Calculated properties

DFT (r2SCAN) gives Na5LiB6O12 (C2) a calculated density of 2.50 g cm⁻³, a ΔE vs. competing phases of 23 meV/atom and a cohesive energy Ec of 5.69 eV/atom.
DFT (r2SCAN) gives HfTi7 (Fm-3m) a calculated density of 5.90 g cm⁻³, a ΔE vs. competing phases of 114 meV/atom, a cohesive energy Ec of 4.79 eV/atom and a N(EF) of 1.48 per eV per atom.